Calculated properties

Within r²SCAN, Ca2Pd3AgAs4 in P-4m2 is found to have a C11 of 119 GPa, a C12 of 69.7 GPa, a C13 of 85.3 GPa, a C33 of 137 GPa, a C44 of 26.3 GPa and a C66 of 19.3 GPa. Within r²SCAN, Ag2Al2GeO6 in C2/m is found to have a C11 of 294 GPa, a C12 of 84.1 GPa, a C13 of 34.0 GPa, a C22 of 289 GPa, a C23 of 45.8 GPa and a C33 of 326 GPa. Within r²SCAN+rVV10, triclinic C22H16N2 in P-1, triclinic is found to have a C45 of -3.6 GPa, a C46 of 10.8 GPa and a C56 of -9.2 GPa. monoclinic La3Ge2Si2 in C2/m, monoclinic was studied in r²SCAN, where its C11 equals 147 GPa, its C12 equals 27.1 GPa, its C13 equals 36.9 GPa, its C22 equals 120 GPa, its C23 equals 56.7 GPa and its C33 equals 131 GPa. Within r²SCAN, TiO(SeO4) in C2/c is found to have a C11 of 126 GPa, a C12 of 51.9 GPa, a C13 of 32.7 GPa, a C22 of 144 GPa, a C23 of 50.8 GPa and a C33 of 130 GPa. Within r²SCAN, tetragonal Ba2AgZn4Al3 in P-4m2, tetragonal is found to have a C11 of 97.1 GPa, a C12 of 16.8 GPa, a C13 of 41.2 GPa, a C33 of 72.6 GPa, a C44 of 29.1 GPa and a C66 of 17.7 GPa. Within r²SCAN+rVV10, Ag2HgGeSe2S2 in Fmm2 is found to have a C11 of 74.2 GPa, a C12 of 38.2 GPa, a C13 of 49.6 GPa, a C22 of 94.2 GPa, a C23 of 56.6 GPa and a C33 of 73.2 GPa. monoclinic C5H8N4O4 in Cc, monoclinic was studied in r²SCAN+rVV10, where its C46 equals -4.1 GPa. Within r²SCAN, Ta4MoMn in P4/mmm is found to have a C11 of 412 GPa, a C12 of 133 GPa, a C13 of 153 GPa, a C33 of 364 GPa, a C44 of 74.0 GPa and a C66 of 76.6 GPa. monoclinic barium selenate in P21/c, monoclinic was studied in r²SCAN, where its C46 equals -4.5 GPa. Within r²SCAN, orthorhombic perovskite potassium calcium fluoride is found to have a C11 of 87.1 GPa, a C12 of 29.6 GPa, a C13 of 46.0 GPa, a C22 of 93.4 GPa, a C23 of 33.3 GPa and a C33 of 77.5 GPa. HfZr5C4 in C2/m was studied in r²SCAN, where its C11 equals 338 GPa, its C12 equals 90.3 GPa, its C13 equals 82.5 GPa, its C22 equals 353 GPa, its C23 equals 80.7 GPa and its C33 equals 289 GPa. Within r²SCAN, orthorhombic Ti3AlC in Cmcm, orthorhombic is found to have a C44 of 108 GPa, a C55 of 111 GPa and a C66 of 123 GPa. Within r²SCAN, tetragonal HfZrGe2O8 in I-4m2, tetragonal is found to have a C11 of 383 GPa, a C12 of 83.1 GPa, a C13 of 148 GPa, a C33 of 454 GPa, a C44 of 93.2 GPa and a C66 of 41.5 GPa. Within r²SCAN, orthorhombic VCo6Al5 in Cmmm, orthorhombic is found to have a C44 of 144 GPa, a C55 of 147 GPa and a C66 of 81.3 GPa. Within r²SCAN, rhombohedral Sc4NiIrCu2 in R-3m, rhombohedral is found to have a C11 of 186 GPa, a C12 of 86.3 GPa, a C13 of 81.0 GPa, a C33 of 189 GPa, a C44 of 46.6 GPa and a C14 of -5.9 GPa. VNiGe in Pnma was studied in r²SCAN, where its C11 equals 220 GPa, its C12 equals 123 GPa, its C13 equals 90.3 GPa, its C22 equals 245 GPa, its C23 equals 106 GPa and its C33 equals 310 GPa. trigonal Mg5MnSb4 in P3m1, trigonal was studied in r²SCAN+rVV10 and PBEsol+U, where its C11 equals 83.2 GPa, its C12 equals 41.3 GPa, its C13 equals 24.6 GPa, its C33 equals 89.6 GPa, its C44 equals 17.9 GPa and its C14 equals -4.5 GPa. Within r²SCAN, KPr(SeO4)2 in P21/c is found to have a C44 of 26.8 GPa, a C55 of 25.9 GPa, a C66 of 22.4 GPa, a C15 of 0.0 GPa, a C25 of -2.1 GPa and a C35 of 7.0 GPa. monoclinic CaNiZn in C2/m, monoclinic was studied in r²SCAN, where its C11 equals 71.3 GPa, its C12 equals 47.0 GPa, its C13 equals 38.3 GPa, its C22 equals 117 GPa, its C23 equals 33.0 GPa and its C33 equals 80.8 GPa. Within r²SCAN, rhombohedral MgGa2SnO6 in R3, rhombohedral is found to have a C15 of -1.1 GPa. Within r²SCAN, orthorhombic NbNi2Pd in Pmmn, orthorhombic is found to have a C44 of 82.0 GPa, a C55 of 37.5 GPa and a C66 of 47.8 GPa. Within r²SCAN, monoclinic MgZn3Al2 in C2/c, monoclinic is found to have a C11 of 98.4 GPa, a C12 of 58.5 GPa, a C13 of 63.8 GPa, a C22 of 97.4 GPa, a C23 of 63.0 GPa and a C33 of 105 GPa. Within r²SCAN, tetragonal CrFeRh in I4mm, tetragonal is found to have a C11 of 206 GPa, a C12 of 163 GPa, a C13 of 112 GPa, a C33 of 261 GPa, a C44 of 104 GPa and a C66 of 123 GPa. Within r²SCAN+rVV10, Al2P2Se6 in R3 is found to have a C11 of 81.8 GPa, a C12 of 66.6 GPa, a C13 of 6.7 GPa, a C33 of 31.9 GPa, a C44 of 6.9 GPa and a C14 of 1.3 GPa. tetragonal SrY2Zn3 in P4/mmm, tetragonal was studied in r²SCAN, where its C11 equals 78.7 GPa, its C12 equals 33.5 GPa, its C13 equals 35.0 GPa, its C33 equals 82.3 GPa, its C44 equals 34.8 GPa and its C66 equals 41.2 GPa. cubic Li2CuSn in F-43m, cubic was studied in r²SCAN, where its C11 equals 81.9 GPa, its C12 equals 46.0 GPa and its C44 equals 58.7 GPa. BaCoGa2 in Cmcm was studied in r²SCAN, where its C11 equals 104 GPa, its C12 equals 20.7 GPa, its C13 equals 40.7 GPa, its C22 equals 73.6 GPa, its C23 equals 22.5 GPa and its C33 equals 96.8 GPa. RhGa2 in Pnma was studied in r²SCAN, where its C44 equals 96.1 GPa, its C55 equals 85.7 GPa and its C66 equals 98.0 GPa. Within r²SCAN, hexagonal SmIrIn in P-62m, hexagonal is found to have a C11 of 161 GPa, a C12 of 93.4 GPa, a C13 of 95.2 GPa, a C33 of 148 GPa and a C44 of 48.0 GPa. Within r²SCAN, Sr2Zn3Al5 in P-4m2 is found to have a C11 of 105 GPa, a C12 of 23.3 GPa, a C13 of 45.9 GPa, a C33 of 91.9 GPa, a C44 of 45.1 GPa and a C66 of 36.1 GPa. Pd3Ag2Sn in Cmmm was studied in r²SCAN, where its C44 equals 74.2 GPa, its C55 equals 62.4 GPa and its C66 equals 46.5 GPa.